monoclinic NaRuO3 (space group #11) was studied in optPBE-vdW, where its conventional cell volume (10 atoms) equals 122.1 Å³.